Formula	Space group	Method	Result
NpMoO₄(OH)₂	#2	r2SCAN+U	mean Bader basin volume V_Bader of Np 15.6 Å³; mean Bader basin volume V_Bader of Mo 9.6 Å³; mean Bader basin volume V_Bader of O 14.0 Å³; mean Bader basin volume V_Bader of H 2.1 Å³
CsCePo2	R-3m	r2SCAN+rVV10	mean Bader basin volume V_Bader of Cs 41.9 Å³; mean Bader basin volume V_Bader of Ce 24.3 Å³; mean Bader basin volume V_Bader of Po 56.0 Å³
Fe₅Ni₇	#12	r²SCAN	mean Bader basin volume V_Bader of Fe 10.7 Å³; mean Bader basin volume V_Bader of Ni 11.4 Å³
Mg3N2	P63/mmc	r²SCAN	mean Bader basin volume V_Bader of Mg 5.4 Å³; mean Bader basin volume V_Bader of N 23.2 Å³
Y₂NbB₆	#191	r²SCAN	mean Bader basin volume V_Bader of Y 12.5 Å³; mean Bader basin volume V_Bader of Nb 13.6 Å³; mean Bader basin volume V_Bader of B 10.0 Å³
La₃ZrAl₈	#160	r²SCAN	mean Bader basin volume V_Bader of La 22.9 Å³; mean Bader basin volume V_Bader of Zr 19.4 Å³; mean Bader basin volume V_Bader of Al 20.8 Å³
Sr₂PdGe	#38	r²SCAN	mean Bader basin volume V_Bader of Sr 22.4 Å³; mean Bader basin volume V_Bader of Pd 35.3 Å³; mean Bader basin volume V_Bader of Ge 36.0 Å³
Zr₅H₈	#87	r²SCAN	mean Bader basin volume V_Bader of Zr 16.1 Å³; mean Bader basin volume V_Bader of H 6.8 Å³
CsAuSe₂	#63	r2SCAN+rVV10	mean Bader basin volume V_Bader of Cs 39.9 Å³; mean Bader basin volume V_Bader of Au 26.3 Å³; mean Bader basin volume V_Bader of Se 37.0 Å³
Ba2Pt6AlSi	R-3m	r²SCAN	mean Bader basin volume V_Bader of Ba 25.3 Å³; mean Bader basin volume V_Bader of Pt 24.4 Å³; mean Bader basin volume V_Bader of Al 6.4 Å³; mean Bader basin volume V_Bader of Si 9.8 Å³
Mg₆PtAu₂	#189	r²SCAN	mean Bader basin volume V_Bader of Mg 6.8 Å³; mean Bader basin volume V_Bader of Pt 45.9 Å³; mean Bader basin volume V_Bader of Au 42.6 Å³
Hf2AuAl2	P4/mbm	r²SCAN	mean Bader basin volume V_Bader of Hf 16.5 Å³; mean Bader basin volume V_Bader of Au 31.1 Å³; mean Bader basin volume V_Bader of Al 12.6 Å³
CaCrO₄	#63	r²SCAN	mean Bader basin volume V_Bader of Ca 12.2 Å³; mean Bader basin volume V_Bader of Cr 7.3 Å³; mean Bader basin volume V_Bader of O 17.6 Å³
U(PO₄)F₂	#59	r2SCAN+rVV10	mean Bader basin volume V_Bader of U 15.7 Å³; mean Bader basin volume V_Bader of P 2.8 Å³; mean Bader basin volume V_Bader of O 16.9 Å³; mean Bader basin volume V_Bader of F 17.5 Å³
Ba₂HfSeS₃	#71	r2SCAN+rVV10	mean Bader basin volume V_Bader of Ba 28.3 Å³; mean Bader basin volume V_Bader of Hf 11.9 Å³; mean Bader basin volume V_Bader of Se 29.0 Å³; mean Bader basin volume V_Bader of S 33.8 Å³
Mg₁₁Pd₄Pt₉	#65	r²SCAN	mean Bader basin volume V_Bader of Mg 5.2 Å³; mean Bader basin volume V_Bader of Pd 21.1 Å³; mean Bader basin volume V_Bader of Pt 25.9 Å³
CaIn₂Bi₂	#139	r2SCAN+rVV10	mean Bader basin volume V_Bader of Ca 16.1 Å³; mean Bader basin volume V_Bader of In 27.2 Å³; mean Bader basin volume V_Bader of Bi 41.9 Å³
BaLaMg₂	#25	r²SCAN	mean Bader basin volume V_Bader of Ba 33.4 Å³; mean Bader basin volume V_Bader of La 35.8 Å³; mean Bader basin volume V_Bader of Mg 35.8 Å³
SrCu₄As₂	#166	r²SCAN	mean Bader basin volume V_Bader of Sr 18.7 Å³; mean Bader basin volume V_Bader of Cu 12.9 Å³; mean Bader basin volume V_Bader of As 23.7 Å³
CaNiIrP₂	#119	r²SCAN	mean Bader basin volume V_Bader of Ca 12.0 Å³; mean Bader basin volume V_Bader of Ni 11.8 Å³; mean Bader basin volume V_Bader of Ir 19.1 Å³; mean Bader basin volume V_Bader of P 16.2 Å³